Simulation summary

Calculations on akimotoite (magnesium metasilicate) (#148) with r2SCAN yield a conventional cell volume (hexagonal axes) of 262.8 Å³ and a number of formula units Z of 6.

With SevenNet-0 (machine-learned potential), we obtain for monoclinic ordered Hf0.5Ti0.5O2 (#13) a cell volume V of 155.9 Å³ and a number of atoms in the cell of 12.

With r2SCAN+rVV10, we obtain for monoclinic Al4As2Se3 (#5) a unit-cell volume of 859.3 Å³ and a number of atoms in the cell of 36.

Calculations on monoclinic W5Mo4 (#12) with MACE-MPA-0 (machine-learned potential) yield a unit cell volume (18 atoms) of 285.7 Å³ and a volume per atom of 15.87 Å³.

Calculations on tetragonal Pa2As3Se (#129) with r2SCAN yield a unit cell volume (Z = 2) of 267.8 Å³.

Calculations on orthorhombic Sc7Co2Te2 (#44) with r2SCAN yield a unit cell volume of 468.8 Å³ and a number of atoms in the cell of 22.

Calculations on rhombohedral Nb3WO6 (#146) with r2SCAN yield a unit cell volume (hexagonal axes) of 339.5 Å³ and a number of formula units Z of 3.

With TPSS, we obtain for orthorhombic Si2CGe (#31) a conventional cell volume (Z = 2) of 119.6 Å³ and a volume per atom of 14.95 Å³.